Simulation summary

At the DFT (PBEsol) level, MoB-type tungsten monoboride shows a unit cell volume of 164.2 Å³ and a number of formula units Z of 8.
According to DFT (PBEsol), AlTlBiAsTe4 (P2/m) has a unit cell volume (8 atoms) of 234.3 Å³.
According to OFR2, WAl5 (R32) has a unit cell volume (hexagonal axes, Z = 3) of 270.4 Å³.
At the DFT (LDA) level, WRhCu4 (F-43m) shows a unit cell volume of 284.5 Å³ and a number of formula units Z of 4.
At the hybrid DFT (HSE06) level, IrNiCu (I4mm) shows a unit cell volume (Z = 2) of 73.77 Å³.
At the DFT (PBEsol) level, zinc-blende manganese monoantimonide shows a unit cell volume of 223.7 Å³ and a number of atoms in the cell of 8.
According to DFT (r2SCAN), La3Sb (Cmcm) has a unit cell volume (Z = 4) of 563.8 Å³ and a volume per atom of 35.24 Å³.
At the DFT (r2SCAN) level, BaPbCl4 (I41/amd) shows a unit cell volume of 737.5 Å³ and a number of formula units Z of 4.
According to r2SCAN+rVV10, Rh3TlB2 (R3m) has a unit cell volume (hexagonal axes, 54 atoms) of 716.0 Å³ and a volume per atom of 13.26 Å³.
According to DFT (PBE), MgTi3Ni2B4 (Pmmm) has a unit cell volume (Z = 1) of 107.5 Å³.
At the DFT (r2SCAN) level, Bi5SbAs6 (Cm) shows a unit cell volume (24 atoms) of 703.1 Å³.
At the DFT (LDA) level, Cr2FeGaN (P4/mmm) shows a unit cell volume of 51.37 Å³ and a number of atoms in the cell of 5.
According to DFT (r2SCAN), PmBiO4 (C2/c) has a unit cell volume of 336.5 Å³ and a number of formula units Z of 4.
At the r2SCAN+D3(BJ) level, C38H52N2S2 (P-1) (remark: doubtful: the cell isn't fully relaxed) shows a unit cell volume of 799.7 Å³ and a number of atoms in the cell of 94.
According to DFT (r2SCAN), AgRe2O8 (P-1) has a unit cell volume of 193.7 Å³ and a number of formula units Z of 1.
According to DFT (PBEsol), ScPb2NbO6 (P4/mmm) has a unit cell volume (10 atoms) of 132.7 Å³.
According to DFT (r2SCAN), Rb4CmF10 (P-1) has a unit cell volume (15 atoms) of 296.2 Å³.
According to DFT (r2SCAN), HfNb2Al4 (I4/mmm) has a unit cell volume of 243.3 Å³ and a number of formula units Z of 2.
According to DFT (r2SCAN), CaNiGe (Pnma) has a unit cell volume of 213.7 Å³ and a number of atoms in the cell of 12.
According to MACE-MPA-0+D3(BJ) (machine-learned potential), YBiO2S (P3m1) has a unit cell volume of 86.55 Å³ and a number of atoms in the cell of 5.
At the DFT (r2SCAN) level, In3YSb2Te6 (Cm) shows a unit cell volume of 834.2 Å³, a number of formula units Z of 2 and a volume per atom of 34.76 Å³.
At the DFT (PBE) level, Y3Au2 (P4/mbm) shows a unit cell volume of 255.3 Å³, a number of formula units Z of 2 and a volume per atom of 25.53 Å³.
At the r2SCANh level, Be3MoN4 (Pmn21) shows a unit cell volume of 140.3 Å³ and a number of formula units Z of 2.
At the PET-MAD-S 1.6+D3(BJ) (machine-learned potential) level, anhydrous magnesium sulfate (MgSO4) (Pmn21) shows a unit cell volume of 125.9 Å³, a number of formula units Z of 2 and a volume per atom of 10.49 Å³.